At the r2SCAN with HSE06 band edges level, H at an interstitial site in Rb2SbB3O8 [P21/c] (under the most favorable growth conditions for the defect) shows a charge-state +1 formation energy (EF at the VB maximum) of -2.07 eV, a charge-state 0 formation energy (EF at the VB maximum) of 2.06 eV and a charge-state -1 formation energy (EF at the VB maximum) of 5.41 eV.

At the DFT (r2SCAN) level, CoBe2Si [I-4m2] shows a crystal density of 4.71 g/cm³, a formation energy ΔEcp relative to the most competing phases of 20 meV per atom, a cohesive energy per atom of 4.49 eV atom⁻¹ and a Fermi-level density of states of 0.27 per eV per atom.

According to hybrid DFT (HSE06), FeRaIO6 [P312] has a calculated E_gap of 3.24 eV.

According to DFT (r2SCAN), Ir5TiMg2Si2 [P4/mbm] has an Ir–Si nearest-neighbor distance of 2.36 Å, a Ti–Ir nearest-neighbor distance of 2.65 Å and a Mg–Si nearest-neighbor distance of 2.67 Å.

At the r2SCAN+rVV10 level, Si2H2Cl4 [P21/c] (6 GPa) shows a lattice parameter a of 6.614 Å, a cell parameter along the b axis of 5.759 Å, a c-axis lattice parameter of 7.498 Å, a crystal density of 2.419 g/cm³, an average nearest-neighbor distance of 1.747 Å and a minimum distance from Cl to its nearest neighbors of 2.033 Å.

At the GW (G₀W₀@r2SCAN) level, BaMg(CO3)2 [R-3c] shows a calculated minimum direct band gap of 7.90 eV, a quasiparticle weight at the valence band maximum of 0.80, a quasiparticle renormalization factor Z at the CBM of 0.86, a calculated E_gap with SO coupling of 7.90 eV and a calculated smallest direct gap including spin–orbit coupling (SOC) of 7.90 eV.

At the HSE06 + SOC level, ZnNaP [P4/nmm] shows an undoped a-axis Seebeck coefficient at 900 K of -209 μV K⁻¹.

At the DFT (r2SCAN) level, Pd7Ge2Te [I4/mmm] shows an imaginary part of the interband dielectric function at 0.5 eV of 42, an imaginary part of the interband dielectric function at 0.75 eV of 29, an imaginary part of the interband dielectric function at 1 eV of 30, an imaginary part of the interband dielectric function at 1.25 eV of 25, an imaginary part of the interband dielectric function at 1.5 eV of 20 and an imaginary part of the interband dielectric function at 2 eV of 18.

According to DFT (r2SCAN), CuPb2Li2B4O10 [C2/c] has a splitting between the top valence band and the next same-spin band of 0.63 eV.

According to DFT (r2SCAN), Ga2NbHf3 [Cmmm] has a Hf–Ga nearest-neighbor distance of 2.82 Å and a Hf–Nb nearest-neighbor distance of 2.87 Å.

According to r2SCAN+rVV10, tetragonal AgGaS2 (101) on top of cubic GaSb (110) has a work per unit area to separate the interface into two free surfaces of 0.716 J m-2, a closest atomic contact across the interface of 2.36 Å and an interfacial dipole of 0.328 eV.

At the DFT (r2SCAN) level, Ni2Rh2GeSi [P4mm] shows a shear modulus G of 69.9 GPa, a Young modulus of 190 GPa, a Poisson's ratio of 0.36, a crystal density of 9.38 g/cm³, an inverse volume compressibility of 221 GPa and a universal anisotropy factor AU of 1.2.

At the DFT (r2SCAN) level, Ni9Fe2Mo [P4/mmm] shows an imaginary part of the interband dielectric function at 0.5 eV of 78, an imaginary part of the interband dielectric function at 0.75 eV of 74, an imaginary part of the interband dielectric function at 1 eV of 66, an imaginary part of the interband dielectric function at 1.25 eV of 61, an imaginary part of the interband dielectric function at 1.5 eV of 54 and an imaginary part of the interband dielectric function at 2 eV of 38.

At the DFT (r2SCAN) level, a (0001)-oriented Ti6Si2B surface [P-62m] (Ti3B-terminated, with Ti3Si2 beneath and, on the other side, Ti3Si2-terminated, with Ti3B beneath) shows a mean E_surf of 2.53 J m-2 and an average of the principal surface stresses (mean of both faces, tension positive) of 2.4 N/m.

At the DFT (r2SCAN) level, AlTc on amorphous Al2O3 (remark: a learned potential made the glass; this method failed a lab check: effective work function on HfO₂) shows an EWF of 3.96 eV.

According to DFT (PBEsol), NpB12 [Fm-3m] has a spin polarization near the Fermi level of 48.32 %.